Calculated properties

Task: estimate the r²SCAN+U+rVV10 result for BaNd2CuO5 (P4/mbm, tetragonal).
Answer: cell volume V (Z = 2) 260.3 Å³

Task: estimate the r2SCAN result for Ba6CaHf(BO3)6 (R-3, rhombohedral).
Answer: conventional cell volume (hexagonal axes, Z = 3) 1365 Å³

Q: What does r2SCAN give for Cu7Au3 (C2/m)?
A: The volume of the unit cell is 266.8 Å³ and the number of formula units Z is 2.

Q: What does PBE give for ZrWGe2Si2 (Amm2, orthorhombic)?
A: The volume of the conventional unit cell (12 atoms) is 190.9 Å³ and the volume per atom is 15.90 Å³.

Task: estimate the r²SCAN+D4 result for CP2O3NF3 (P1, triclinic).
Answer: unit cell volume (10 atoms) 152.0 Å³

Task: estimate the PBEsol result for Cd2STe (Pmn21, orthorhombic).
Answer: cell volume 232.1 Å³ and number of formula units Z 2

Q: What does GFN1-xTB (tight binding) give for InAs (Pa-3, cubic)?
A: The cell volume is 384.5 Å³, the number of formula units Z is 8 and the volume per atom is 24.03 Å³.

Task: estimate the HSE06 result for AgSn (Cmcm, orthorhombic).
Answer: conventional cell volume (8 atoms) 177.4 Å³ and volume per atom 22.17 Å³

Task: estimate the MS0 result for TiMo2Cr (P4/mmm, tetragonal).
Answer: unit cell volume (4 atoms) 58.30 Å³

Task: estimate the PBEsol result for ZrGe (Cmcm, orthorhombic).
Answer: conventional cell volume 146.5 Å³, number of atoms in the cell 8 and volume per atom 18.31 Å³

Q: What does r2SCAN give for YAuO3 (R-3c, rhombohedral)?
A: The conventional cell volume (hexagonal axes, Z = 6) is 388.3 Å³.

Q: What does SCAN give for Y3GaN (Pm-3m, cubic)?
A: The cell volume (5 atoms) is 105.7 Å³.

Task: estimate the r2SCAN result for MgGa2As2 (R-3m).
Answer: cell volume (hexagonal axes) 317.9 Å³, number of atoms in the cell 15 and volume per atom 21.19 Å³

Task: estimate the BEEF-vdW result for SrHgSi (P63/mmc, hexagonal).
Answer: cell volume 163.8 Å³ and number of atoms in the cell 6

Task: estimate the mBEEF result for MgScIrCu (F-43m).
Answer: unit cell volume 252.3 Å³, number of atoms in the cell 16 and volume per atom 15.77 Å³

Task: estimate the HSE06 result for Hf3Ru6InGa2 (Immm).
Answer: cell volume 374.0 Å³, number of atoms in the cell 24 and volume per atom 15.58 Å³

Q: What does r2SCAN give for Li2BaSrP2 (P-3m1)?
A: The unit-cell volume is 142.7 Å³ and the number of atoms in the cell is 6.

Task: estimate the r²SCAN+rVV10 result for HfCuGa5 (P4/mmm, tetragonal).
Answer: cell volume (Z = 1) 114.6 Å³

Q: What does r²SCAN+rVV10 give for Au4TiTe4 (P-43m, cubic)?
A: The unit cell volume (9 atoms) is 246.5 Å³.

Task: estimate the vdW-DF3-opt1 result for HfIrCu (Cmcm, orthorhombic).
Answer: conventional cell volume 190.0 Å³, number of atoms in the cell 12 and volume per atom 15.83 Å³

Q: What does PBEsol give for AuSn2 (I4/mcm)?
A: The cell volume (Z = 4) is 278.4 Å³.

Q: What does PBEsol+D3(BJ)+U give for MgHg2Zn2Te5 (Imm2)?
A: The unit cell volume (20 atoms) is 606.3 Å³.

Task: estimate the LDA+U result for Na2Ti2O5 (C2/m, monoclinic).
Answer: conventional cell volume 236.3 Å³ and number of formula units Z 2

Q: What does r²SCAN+U+rVV10 give for RbZn2MnCl8 (P-1, triclinic)?
A: The volume of the unit cell (Z = 1) is 292.1 Å³ and the volume per atom is 24.34 Å³.